DFT results

[r²SCAN] Cl3 F1 K2 Mg1 (Immm, orthorhombic): energy above the ground-state hull = 37 meV per atom, E_coh = 3.71 eV per atom, calculated density = 2.35 g/cm3
[r²SCAN+U] NaPuAs2O7 (P1): energy above the ground-state hull = 126 meV per atom, calculated density = 5.16 g/cm3
[r²SCAN] Br1 Ga3 Li4 O12 Si3 (P4̄3n, cubic): energy above the ground-state hull = 0.0 meV per atom, E_coh = 5.32 eV per atom, calculated density = 3.15 g/cm3
[r²SCAN] Ag3In2(AsO4)3 (C2/c): energy above the ground-state hull = 0.0 meV per atom, E_coh = 4.07 eV per atom, calculated density = 6.02 g/cm3
[r²SCAN] europium thioaluminate (EuAl₂S₄) (Cccm, orthorhombic): energy above the ground-state hull = 0.0 meV per atom, E_coh = 4.69 eV per atom, calculated density = 3.43 g/cm3
[r²SCAN+rVV10] CsCuCdCl6 (P312): energy above the ground-state hull = 81 meV per atom, E_coh = 2.81 eV per atom, calculated density = 3.12 g/cm3
[r²SCAN+U] NaMnCm3Ti3O12 (P1) (remark: One compound that might be among its lowest competing phases, Na5Mn6Cm11Ti10O48 (structure by analogy, space group P1, with 80 atoms in its primitive cell), went uncalculated, so the energy above the hull may be too low): energy above the ground-state hull = 11 meV per atom
[r²SCAN] F5 Fr1 K2 Pd1 (P4/mbm, tetragonal): energy above the ground-state hull = 0.0 meV per atom, calculated density = 4.91 g/cm3, formation energy E_f calculated with spin–orbit coupling (SOC) = -2.501 eV per atom
[r²SCAN] C12 F18 In1 K3 O12 (P3̄, trigonal): energy above the ground-state hull = 160 meV per atom, E_coh = 4.86 eV per atom, calculated density = 2.32 g/cm3
[r²SCAN+U] LaZnFeTiO6 (Pc): energy above the ground-state hull = 89 meV per atom, calculated density = 5.54 g/cm3
[r²SCAN+U] Ba4 Na1 O12 Pu3 (C2/m, monoclinic): energy above the ground-state hull = 0.0 meV per atom, calculated density = 7.54 g/cm3
[r²SCAN] Al2 F2 O8 P2 Sr1 (P2₁2₁2₁, orthorhombic): energy above the ground-state hull = 0.0 meV per atom, E_coh = 5.85 eV per atom, calculated density = 3.58 g/cm3; vs experimental value: Al2 F2 O8 P2 Sr1 (orthorhombic): density 3.59 g/cm³ (calculated from X-ray cell)
[r²SCAN+U] Ba1 Cs3 F9 Ni2 (P3̄m1, trigonal): energy above the ground-state hull = 48 meV per atom, calculated density = 5.22 g/cm3
[r²SCAN+rVV10] C₁₄H₈F₆N₂ (P2₁/c, monoclinic): energy above the ground-state hull = 324 meV per atom, E_coh = 5.14 eV per atom, calculated density = 1.75 g/cm3
[r²SCAN] O8 Rb3 Se2 (C2, monoclinic): energy above the ground-state hull = 69 meV per atom, E_coh = 3.59 eV per atom, calculated density = 3.82 g/cm3
[r²SCAN+U+rVV10] Cl8 In1 K1 Mn2 (C2/m, monoclinic): energy above the ground-state hull = 77 meV per atom, calculated density = 2.89 g/cm3
[r²SCAN] Ba1 O9 Te1 W2 (Pnma, orthorhombic): energy above the ground-state hull = 0.0 meV per atom, E_coh = 5.81 eV per atom, calculated density = 6.65 g/cm3, formation energy E_f calculated with spin–orbit coupling (SOC) = -2.277 eV per atom
[r²SCAN+U] Cl1 Fe1 Li1 Mo1 O4 (P2₁/m, monoclinic): energy above the ground-state hull = 0.0 meV per atom, calculated density = 3.47 g/cm3
[r²SCAN+U] BaLaCuCmO₅ (Cmmm, orthorhombic): energy above the ground-state hull = 6 meV per atom, calculated density = 8.31 g/cm3, total magnetic moment = 0.00 μB per formula unit, formation energy E_f calculated with spin–orbit coupling (SOC) = -2.902 eV per atom
[r²SCAN+rVV10] C17H15NO3 (P-1): energy above the ground-state hull = 209 meV per atom, E_coh = 5.14 eV per atom, calculated density = 1.42 g/cm3
[r²SCAN] Be2PH (Pm): energy above the ground-state hull = 11 meV per atom, E_coh = 3.56 eV per atom, calculated density = 1.88 g/cm3
[r²SCAN+rVV10] C18H16Br2N4 (P21/c): energy above the ground-state hull = 326 meV per atom, E_coh = 4.90 eV per atom, calculated density = 1.81 g/cm3
[r²SCAN] Ag1 As1 O4 Sr1 (Cmcm, orthorhombic): energy above the ground-state hull = 37 meV per atom, E_coh = 4.51 eV per atom, calculated density = 5.22 g/cm3
[r²SCAN+rVV10] Cl7 Pu2 Rb1 (Cmmm, orthorhombic): energy above the ground-state hull = 67 meV per atom, E_coh = 4.17 eV per atom, calculated density = 4.23 g/cm3, formation energy E_f calculated with spin–orbit coupling (SOC) = -2.408 eV per atom
[r²SCAN+U] Am2 Ce1 O6 Ta1 (P2₁/c, monoclinic) (remark: One compound that might be among its lowest competing phases, Ce5Am11O24 (structure by analogy, space group P1, with 40 atoms in its primitive cell), went uncalculated, so the energy above the hull may be too low): energy above the ground-state hull = 22 meV per atom
[r²SCAN+U+rVV10] Cs3 I8 Tl3 V1 (R3̄m, rhombohedral): energy above the ground-state hull = 82 meV per atom, calculated density = 4.65 g/cm3, formation energy E_f calculated with spin–orbit coupling (SOC) = -1.049 eV per atom
[r²SCAN+rVV10] antifluorite Rb2S (Fm-3m): energy above the ground-state hull = 0.0 meV per atom, E_coh = 2.81 eV per atom, calculated density = 2.95 g/cm3; vs experimental value: cohesive energy 189 kcal/mol (antifluorite), density 2.9 g/cm³
[r²SCAN] O5 Pu1 Sr1 (C2/c, monoclinic): energy above the ground-state hull = 200 meV per atom, E_coh = 5.14 eV per atom, calculated density = 5.68 g/cm3, formation energy E_f calculated with spin–orbit coupling (SOC) = -2.495 eV per atom
[r²SCAN+rVV10] P1 Se1 (P2₁/c, monoclinic): energy above the ground-state hull = 0.0 meV per atom, E_coh = 3.21 eV per atom, calculated density = 3.46 g/cm3
[r²SCAN+rVV10] Cs1 Hg1 S3 Sn1 (C2/m, monoclinic): energy above the ground-state hull = 73 meV per atom, E_coh = 3.05 eV per atom, calculated density = 4.94 g/cm3, formation energy E_f calculated with spin–orbit coupling (SOC) = -0.685 eV per atom
[r²SCAN+rVV10] germane (GeH₄) (P2₁2₁2₁, orthorhombic): energy above the ground-state hull = 104 meV per atom, E_coh = 2.58 eV per atom, calculated density = 1.98 g/cm3
[r²SCAN] B5 Eu1 F3 O7 (Cmc2₁, orthorhombic): energy above the ground-state hull = 0.0 meV per atom, E_coh = 6.40 eV per atom, calculated density = 3.55 g/cm3